| compound | space group | method | remark | result |
|---|---|---|---|---|
| Cd2HgS2Se | P3m1 | PBE+D3(BJ) | - | unit cell volume 160.4 Å³; number of formula units Z 1 |
| TaNbCo$_{6}$ | Fm$\bar{3}$m, No. 225 | vdW-DF3-opt2 | - | unit cell volume 373.5 Å³; number of formula units Z 4; volume per atom 11.67 Å³ |
| MnFeNiGa | F-43m | HISS | doubtful | volume of the conventional unit cell 209.9 Å³; number of formula units Z 4; volume per atom 13.12 Å³ |
| Al4N2AsSb | P3m1 | PET-OMat-S (machine-learned potential) | - | volume of the conventional unit cell 129.2 Å³; number of atoms in the cell 8; volume per atom 16.16 Å³ |
| MgZn3O4 | P-43m | PBE | - | volume of the conventional unit cell 98.33 Å³; number of formula units Z 1 |
| titanium dioxide (TiO$_{2}$) | P3$_{1}$21, No. 152 | PET-OMAD-S (machine-learned potential) | doubtful | unit cell volume (Z = 3) 176.4 Å³; volume per atom 19.60 Å³ |
| NaLaSn$_{2}$O$_{6}$ | R3, No. 146 | SCAN+rVV10 | - | volume of the unit cell (hexagonal axes, Z = 3) 381.6 Å³; volume per atom 12.72 Å³ |
| CaSn$_{2}$Se$_{3}$ | C2/m, No. 12 | PET-OMat-S (machine-learned potential) | - | volume of the conventional unit cell 332.8 Å³; number of formula units Z 2 |
| InGaNSb | R3m, No. 160 | SCAN | - | cell volume (hexagonal axes, 12 atoms) 258.8 Å³; volume per atom 21.56 Å³ |
| C$_{6}$H$_{8}$N$_{2}$O | P2$_{1}$/c, No. 14 | r2SCAN+rVV10 | - | volume of the unit cell 594.3 Å³; number of atoms in the cell 68 |
| Mn$_{2}$Cu$_{2}$SbP | P4mm, No. 99 | r2SCAN | - | unit-cell volume 102.7 Å³; number of formula units Z 1 |
| Al$_{2}$AmSi$_{2}$O$_{8}$ | P$\bar{3}$c1, No. 165 | r2SCAN | - | volume of the conventional unit cell 360.4 Å³; number of formula units Z 2 |
| Sc$_{4}$Pd$_{4}$SnPb | P4/mbm, No. 127 | MACE-MPA-0 (machine-learned potential) | - | unit-cell volume (Z = 2) 393.4 Å³ |
| HgSn$_{2}$Se$_{2}$Te | P3m1, No. 156 | rev-vdW-DF2 | - | unit cell volume (Z = 1) 171.7 Å³ |
| hafnium silicate (HfSiO$_{4}$) | P2, No. 3 | PBEsol | - | volume of the conventional unit cell 296.3 Å³; number of atoms in the cell 18; volume per atom 16.46 Å³ |
| Ca$_{3}$ZnO$_{4}$ | Pm$\bar{3}$m, No. 221 | SevenNet-l3i5 (machine-learned potential) | - | cell volume (Z = 1) 105.8 Å³; volume per atom 13.22 Å³ |
| copper aluminum oxide (CuAlO$_{2}$) | P4mm, No. 99 | MACE-MPA-0 (machine-learned potential) | - | cell volume 46.34 Å³; number of atoms in the cell 4 |
| hexagonal zinc telluride | P6$_{3}$mc, No. 186 | PET-OMat-S+D3(BJ) (machine-learned potential) | - | volume of the conventional unit cell (Z = 2) 112.9 Å³ |
| TaW2MoP4 | Amm2 | HSE12s | - | volume of the conventional unit cell (Z = 2) 231.2 Å³ |
| CuZn2AlTe4 | I-42m | r2SCAN+rVV10 | - | unit cell volume (16 atoms) 441.0 Å³ |
| InGa$_{2}$AlP$_{4}$ | R3m, No. 160 | PET-OMAD-S (machine-learned potential) | - | cell volume V (hexagonal axes) 515.4 Å³; number of atoms in the cell 24 |
| C5H5N3O | P-1 | rVV10 | - | unit cell volume (Z = 2) 261.6 Å³ |
| Ge3Sn2SiN8 | C2 | PBEsol | - | conventional cell volume 338.7 Å³; number of formula units Z 2; volume per atom 12.09 Å³ |
| Ca$_{2}$C | Fm$\bar{3}$m, No. 225 | revM06 | - | unit-cell volume 249.8 Å³; number of atoms in the cell 12; volume per atom 20.82 Å³ |
| OsB | P-6m2 | r2SCAN | - | unit cell volume (Z = 1) 20.62 Å³ |
| MoW2Ru3Ni6 | C2/m | GAM | - | conventional cell volume 304.8 Å³; number of formula units Z 2 |
| Ca$_{2}$RuNbO$_{6}$ | C2/m, No. 12 | r2SCAN | - | unit cell volume (Z = 2) 237.8 Å³ |
| V4C | I41/amd | r2SCAN | - | conventional cell volume (Z = 4) 235.8 Å³; volume per atom 11.79 Å³ |
| Ca$_{2}$H$_{3}$PO$_{6}$ | P$\bar{6}$2m, No. 189 | r2SCAN | - | unit cell volume 124.9 Å³; number of formula units Z 1 |
| Co$_{2}$GePd$_{2}$Si$_{5}$ | P4mm, No. 99 | PBEsol | - | cell volume V (10 atoms) 129.5 Å³; volume per atom 12.95 Å³ |
| TiNAt | Pmmn, No. 59 | rev-vdW-DF2 | - | conventional cell volume (6 atoms) 131.2 Å³ |
| CdHgZn$_{3}$Se$_{5}$ | Imm2, No. 44 | Stillinger-Weber (force field) | - | conventional cell volume 494.4 Å³; number of formula units Z 2; volume per atom 24.72 Å³ |